{"formula": "VN", "sg": "Fm-3m", "xc": "GGA-PBE", "volume of the conventional unit cell [Å³]": 70.57, "number of atoms in the cell": 8}
{"formula": "CsKMgSe2", "sg": "P-4m2, #115", "xc": "r2SCAN meta-GGA", "unit cell volume (Z = 1) [Å³]": 171.2, "volume per atom [Å³]": 34.23}
{"formula": "PtTi14As7Te14", "sg": "R-3", "xc": "r2SCAN meta-GGA", "unit cell volume (hexagonal axes) [Å³]": 2461, "number of atoms in the cell": 108}
{"formula": "CaZrTi2O7", "sg": "C2", "xc": "r2SCAN-L", "conventional cell volume (22 atoms) [Å³]": 310.1, "volume per atom [Å³]": 14.10}
{"formula": "In2GaN3", "sg": "P-3m1", "xc": "r2SCAN meta-GGA", "unit cell volume [Å³]": 69.48, "number of atoms in the cell": 6, "volume per atom [Å³]": 11.58}
{"formula": "Mn2CuSn", "sg": "Ama2", "xc": "GGA-PBEsol", "volume of the unit cell (Z = 4) [Å³]": 219.0, "volume per atom [Å³]": 13.69}
{"formula": "WMo2C3", "sg": "Cm", "xc": "r2SCAN+SOC", "unit-cell volume (Z = 2) [Å³]": 124.3}
{"formula": "La8FeGa3V4O24", "sg": "P-1, #2", "xc": "HSE06 hybrid DFT", "volume of the conventional unit cell [Å³]": 479.2, "number of formula units Z": 1}
{"formula": "Sn3Bi2Se3Te3", "sg": "C2/m", "xc": "r2SCAN meta-GGA", "volume of the conventional unit cell [Å³]": 687.5, "number of formula units Z": 2}
{"formula": "TaSe4", "sg": "P4/mcc, #124", "xc": "r2SCAN meta-GGA", "unit cell volume [Å³]": 229.1, "number of atoms in the cell": 10, "volume per atom [Å³]": 22.91}
{"formula": "MoZn6", "sg": "Fm-3m, #225", "xc": "vdW-DF-cx", "unit cell volume (28 atoms) [Å³]": 431.4}
{"formula": "Mn3PtN", "sg": "P-4m2", "xc": "GGA-PBEsol", "unit cell volume [Å³]": 56.55, "number of formula units Z": 1, "volume per atom [Å³]": 11.31}
{"formula": "Ca2IrRhZn4", "sg": "Amm2", "xc": "GGA-PBEsol", "volume of the conventional unit cell [Å³]": 289.1, "number of atoms in the cell": 16}
{"formula": "Tl4O4ClFI2", "sg": "Fmm2, #42", "xc": "r2SCAN+rVV10", "unit cell volume (Z = 4) [Å³]": 1077}
{"formula": "Cd4ZnHgSe6", "sg": "P1, #1", "xc": "GGA-PBEsol", "unit cell volume (Z = 1) [Å³]": 327.5, "volume per atom [Å³]": 27.29}
{"formula": "RbKC2O2", "sg": "Cmcm, #63", "xc": "SevenNet-0 (machine-learned potential)", "cell volume [Å³]": 517.6, "number of atoms in the cell": 24, "volume per atom [Å³]": 21.57}